DFT results

Calculations on Nb3SeI7 [P3m1] with r²SCAN+rVV10 yield a hull distance of 0.0 meV/atom, a cohesive energy per atom of 3.76 eV atom⁻¹, a theoretical density of 6.03 g/cm^3 and a formation enthalpy with spin-orbit coupling of -0.728 eV atom⁻¹.
With DFT (r2SCAN), we obtain for perovskite rubidium copper trifluoride [I4/mcm, #140] a hull distance of 0.0 meV/atom, a cohesive energy per atom of 3.84 eV atom⁻¹ and a theoretical density of 4.82 g/cm^3.
Calculations on FrUCl6 [R-3m] with r²SCAN+U yield a hull distance of 0.0 meV/atom and a theoretical density of 4.02 g/cm^3.
Calculations on monoclinic HgVBr2 [P2/c, #13] with r²SCAN+U+rVV10 yield a hull distance of 68 meV/atom, a theoretical density of 6.11 g/cm^3 and a formation enthalpy with spin-orbit coupling of -0.815 eV atom⁻¹.
With r²SCAN+rVV10, we obtain for monoclinic Sr6Bi3As [P2_1/c, #14] a hull distance of 54 meV/atom, a cohesive energy per atom of 3.36 eV atom⁻¹, a theoretical density of 5.03 g/cm^3 and a formation enthalpy with spin-orbit coupling of -1.111 eV atom⁻¹.
With r²SCAN+U, we obtain for trigonal BaFeAtO6 [P312, #149] a hull distance of 38 meV/atom, a theoretical density of 5.75 g/cm^3 and a formation enthalpy with spin-orbit coupling of -1.331 eV atom⁻¹.
Calculations on trigonal CsHgPaCl6 [P-31c, #163] with r²SCAN+rVV10 yield a hull distance of 99 meV/atom, a cohesive energy per atom of 3.77 eV atom⁻¹, a theoretical density of 4.02 g/cm^3 and a formation enthalpy with spin-orbit coupling of -1.962 eV atom⁻¹.
Calculations on monoclinic CsNd(SeO3)2 [C2/c, #15] with DFT (r2SCAN) (remark: 4f levels left out) yield a hull distance of 0.0 meV/atom and a theoretical density of 4.90 g/cm^3.
With DFT (r2SCAN), we obtain for monoclinic Cs3Mo2O8H [C2/m, #12] a hull distance of 11 meV/atom, a cohesive energy per atom of 4.87 eV atom⁻¹ and a theoretical density of 4.14 g/cm^3.
Calculations on monoclinic Ba6AuO2 [C2/c, #15] with r²SCAN+rVV10 yield a hull distance of 55 meV/atom, a cohesive energy per atom of 3.92 eV atom⁻¹, a theoretical density of 4.43 g/cm^3 and a formation enthalpy with spin-orbit coupling of -1.379 eV atom⁻¹.
With DFT (r2SCAN), we obtain for orthorhombic Sc2Se3 (scandium(III) selenide) [Immm, #71] a hull distance of 27 meV/atom, a cohesive energy per atom of 5.07 eV atom⁻¹ and a theoretical density of 4.43 g/cm^3. As measured, Sc2Se3 (Fddd) has a cohesive energy of 4.91 eV per atom (heats of formation). As measured, Sc2Se3 (Sc2S3 type, orthorhombic, Fddd) has a density of 4.55 g/cm³ (298 K).
With DFT (r2SCAN), we obtain for monoclinic KRa2ReO6 [P2_1/c, #14] a hull distance of 0.0 meV/atom, a cohesive energy per atom of 5.26 eV atom⁻¹, a theoretical density of 7.66 g/cm^3 and a formation enthalpy with spin-orbit coupling of -2.415 eV atom⁻¹.
Calculations on KPdCl3 [C2/m] with r²SCAN+rVV10 yield a hull distance of 76 meV/atom, a cohesive energy per atom of 3.16 eV atom⁻¹ and a theoretical density of 2.91 g/cm^3.
Calculations on Bi2NiZrO6 [P21/c] with r²SCAN+U yield a hull distance of 75 meV/atom, a theoretical density of 8.54 g/cm^3 and a formation enthalpy with spin-orbit coupling of -1.913 eV atom⁻¹.
With r²SCAN+U, we obtain for monoclinic BiCo2F9 [C2, #5] a hull distance of 44 meV/atom, a theoretical density of 5.03 g/cm^3 and a formation enthalpy with spin-orbit coupling of -2.201 eV atom⁻¹.
Calculations on monoclinic C6H14Mo2N2O8S4Zn [P2_1, #4] with r²SCAN+rVV10 yield a hull distance of 136 meV/atom, a cohesive energy per atom of 4.47 eV atom⁻¹ and a theoretical density of 2.53 g/cm^3.
Calculations on ThVO4Br [C2/m] with DFT (r2SCAN) yield a hull distance of 0.0 meV/atom, a cohesive energy per atom of 6.36 eV atom⁻¹, a theoretical density of 5.66 g/cm^3 and a formation enthalpy with spin-orbit coupling of -3.029 eV atom⁻¹.
Calculations on Sr3Ni2O5 [Immm] with r²SCAN+U yield a hull distance of 96 meV/atom and a theoretical density of 5.64 g/cm^3.
Calculations on monoclinic SrSn3S4 [Pm, #6] with r²SCAN+rVV10 yield a hull distance of 32 meV/atom, a cohesive energy per atom of 4.07 eV atom⁻¹, a theoretical density of 4.77 g/cm^3 and a formation enthalpy with spin-orbit coupling of -0.977 eV atom⁻¹.
With r²SCAN+U, we obtain for triclinic La4Co3FeO12 [P-1, #2] a hull distance of 0.0 meV/atom and a theoretical density of 7.06 g/cm^3.
With r²SCAN+U+rVV10, we obtain for tetragonal CsMnBr2Cl [P4/mmm, #123] a hull distance of 23 meV/atom and a theoretical density of 4.31 g/cm^3.
With r²SCAN+rVV10, we obtain for K2HgTeSe [P21/m] a hull distance of 21 meV/atom, a cohesive energy per atom of 2.48 eV atom⁻¹, a theoretical density of 4.63 g/cm^3 and a formation enthalpy with spin-orbit coupling of -0.925 eV atom⁻¹.
Calculations on monoclinic MgFeCr4O8 [Cm, #8] with r²SCAN+U yield a hull distance of 2 meV/atom and a theoretical density of 4.71 g/cm^3.
Calculations on monoclinic KTaSiO5 [C2/c, #15] with DFT (r2SCAN) yield a hull distance of 57 meV/atom, a cohesive energy per atom of 6.39 eV atom⁻¹, a theoretical density of 5.23 g/cm^3 and a formation enthalpy with spin-orbit coupling of -2.932 eV atom⁻¹.
With r²SCAN+rVV10, we obtain for monoclinic K2NaErCl6 [P2_1/c, #14] (remark: 4f levels left out) a hull distance of 5 meV/atom and a theoretical density of 2.95 g/cm^3.
Calculations on rhombohedral ordered Mg0.5Zn0.5O [R-3m, #166] with DFT (r2SCAN) yield a hull distance of 50 meV/atom, a cohesive energy per atom of 4.47 eV atom⁻¹ and a theoretical density of 5.31 g/cm^3.
With DFT (r2SCAN), we obtain for tetragonal SrCa2SbN [P4/mmm, #123] a hull distance of 21 meV/atom, a cohesive energy per atom of 3.88 eV atom⁻¹, a theoretical density of 4.11 g/cm^3 and a formation enthalpy with spin-orbit coupling of -1.222 eV atom⁻¹.
Calculations on monoclinic RbHgF5 [C2/m, #12] with DFT (r2SCAN) yield a hull distance of 1 meV/atom, a cohesive energy per atom of 2.47 eV atom⁻¹, a theoretical density of 4.98 g/cm^3 and a formation enthalpy with spin-orbit coupling of -1.696 eV atom⁻¹.
Calculations on monoclinic NaGd(SO4)2 [P2_1/m, #11] with DFT (r2SCAN) yield a hull distance of 0.0 meV/atom, a cohesive energy per atom of 5.03 eV atom⁻¹ and a theoretical density of 3.99 g/cm^3.
Calculations on monoclinic C5H7Br3N2 [P2_1/c, #14] with r²SCAN+rVV10 yield a hull distance of 252 meV/atom, a cohesive energy per atom of 4.18 eV atom⁻¹ and a theoretical density of 2.59 g/cm^3.
Calculations on triclinic Cs2VI4Br2 [P-1, #2] with r²SCAN+U+rVV10 yield a hull distance of 97 meV/atom, a theoretical density of 4.71 g/cm^3 and a formation enthalpy with spin-orbit coupling of -1.144 eV atom⁻¹.
With r²SCAN+rVV10, we obtain for monoclinic C12H8N6O2S [C2/c, #15] a hull distance of 352 meV/atom, a cohesive energy per atom of 5.10 eV atom⁻¹ and a theoretical density of 1.69 g/cm^3.